First-principles data

[r²SCAN] Li₃BiS₃ (P-31m): elastic shear modulus = 27 GPa, elastic modulus (E) = 68 GPa
[r²SCAN] La₂Ag₂Al (C2/m): elastic shear modulus = 13.0 GPa, elastic modulus (E) = 36.1 GPa, Poisson ratio = 0.39, ρ = 6.60 g/cm^3, hydrostatic bulk modulus = 53.6 GPa, universal anisotropy index A^U = 1.1
[r2SCAN+rVV10] SrAlBi (Pnma): elastic shear modulus = 18.7 GPa, elastic modulus (E) = 48.0 GPa, Poisson ratio = 0.28, ρ = 5.64 g/cm^3, hydrostatic bulk modulus = 36.6 GPa, universal anisotropy index A^U = 0.62
[r2SCAN+rVV10] Bi₂TeS₂ (R3m): elastic shear modulus = 21 GPa, elastic modulus (E) = 52 GPa
[r²SCAN] Cu₂CdIn₂Se₅ (Cm): elastic shear modulus = 21 GPa, elastic modulus (E) = 56 GPa
[r²SCAN] Zr2CuAg (P4mm): elastic shear modulus = 49.7 GPa, elastic modulus (E) = 131 GPa, Poisson ratio = 0.32, ρ = 7.86 g/cm^3, hydrostatic bulk modulus = 118 GPa, universal anisotropy index A^U = 0.59
[r²SCAN] TiTaVRh (P4mm): elastic shear modulus = 75.7 GPa, elastic modulus (E) = 198 GPa, Poisson ratio = 0.31, ρ = 10.4 g/cm^3, hydrostatic bulk modulus = 175 GPa
[r²SCAN] Mn₃Co₃Ge₂As (P-62m): elastic shear modulus = 77 GPa, elastic modulus (E) = 196 GPa
[r²SCAN] CaY2Al6 (P6/mmm): elastic shear modulus = 58.4 GPa, elastic modulus (E) = 136 GPa, Poisson ratio = 0.17, ρ = 3.27 g/cm^3, hydrostatic bulk modulus = 64.4 GPa, universal anisotropy index A^U = 0.82
[r2SCAN+rVV10] Sn₄Se₅S (C2/m): elastic shear modulus = 18.5 GPa, elastic modulus (E) = 47.2 GPa, Poisson ratio = 0.28, ρ = 5.62 g/cm^3, hydrostatic bulk modulus = 29.4 GPa, universal anisotropy index A^U = 1.8
[r²SCAN] MnFe₃Te₄ (Cm): elastic shear modulus = 15.4 GPa, elastic modulus (E) = 38.8 GPa, Poisson ratio = 0.26, ρ = 5.62 g/cm^3, hydrostatic bulk modulus = 27.0 GPa, universal anisotropy index A^U = 0.18
[r²SCAN] CrPd₅Se (P4/mmm): elastic shear modulus = 46.0 GPa, elastic modulus (E) = 125 GPa, Poisson ratio = 0.36, ρ = 9.88 g/cm^3, hydrostatic bulk modulus = 148 GPa, universal anisotropy index A^U = 0.54
[r2SCAN+rVV10] RbTlPdBr₄ (Pmmm): elastic shear modulus = 8.5 GPa, elastic modulus (E) = 21.5 GPa, Poisson ratio = 0.27, ρ = 4.90 g/cm^3, hydrostatic bulk modulus = 15.5 GPa, universal anisotropy index A^U = 0.28
[r²SCAN] FeNi₉Pt₂ (P4/mmm): elastic shear modulus = 97.2 GPa, elastic modulus (E) = 254 GPa, Poisson ratio = 0.31, ρ = 11.7 g/cm^3, hydrostatic bulk modulus = 220 GPa, universal anisotropy index A^U = 0.71
[r²SCAN] Pt6InGe (P4/mmm): elastic shear modulus = 63.2 GPa, elastic modulus (E) = 173 GPa, Poisson ratio = 0.37, ρ = 18 g/cm^3, hydrostatic bulk modulus = 225 GPa, universal anisotropy index A^U = 0.29
[r²SCAN] NaIn₃S₅ (Pbam): elastic shear modulus = 27.6 GPa, elastic modulus (E) = 71.3 GPa, Poisson ratio = 0.29, ρ = 4.52 g/cm^3, hydrostatic bulk modulus = 57.1 GPa, universal anisotropy index A^U = 0.23
[r²SCAN] rocksalt scandium monosulfide (Fm-3m): elastic shear modulus = 59 GPa, elastic modulus (E) = 149 GPa
[r²SCAN] BaMg2Ga2 (I4/mmm): elastic shear modulus = 31.7 GPa, elastic modulus (E) = 75.7 GPa, Poisson ratio = 0.19, ρ = 4.19 g/cm^3, hydrostatic bulk modulus = 41.3 GPa, universal anisotropy index A^U = 0.21
[r²SCAN] LaAlGe₂ (P-3m1): elastic shear modulus = 28.4 GPa, elastic modulus (E) = 75.2 GPa, Poisson ratio = 0.32, ρ = 5.60 g/cm^3, hydrostatic bulk modulus = 71.2 GPa, universal anisotropy index A^U = 2.3
[r2SCAN+rVV10] Ba₂OTe (P4/nmm): elastic shear modulus = 18.1 GPa, elastic modulus (E) = 47.2 GPa, Poisson ratio = 0.31, ρ = 5.48 g/cm^3, hydrostatic bulk modulus = 40.4 GPa, universal anisotropy index A^U = 2.2
[r²SCAN] Ca2Ni7P4 (Pmn21): elastic shear modulus = 72.1 GPa, elastic modulus (E) = 185 GPa, Poisson ratio = 0.28, ρ = 5.93 g/cm^3, hydrostatic bulk modulus = 140 GPa, universal anisotropy index A^U = 0.10
[r2SCAN+rVV10] KAs (P2₁2₁2₁): elastic shear modulus = 9.5 GPa, elastic modulus (E) = 24.6 GPa, Poisson ratio = 0.30, ρ = 3.11 g/cm^3, hydrostatic bulk modulus = 20.0 GPa, universal anisotropy index A^U = 0.93
[r²SCAN] MnThSe₃ (Cmcm): elastic shear modulus = 33.7 GPa, elastic modulus (E) = 87.3 GPa, Poisson ratio = 0.30, ρ = 7.17 g/cm^3, hydrostatic bulk modulus = 68.3 GPa, universal anisotropy index A^U = 0.28
[r²SCAN] ZrPdCu4 (F-43m): elastic shear modulus = 69.0 GPa, elastic modulus (E) = 182 GPa, Poisson ratio = 0.32, ρ = 9.29 g/cm^3, hydrostatic bulk modulus = 169 GPa, universal anisotropy index A^U = 0.02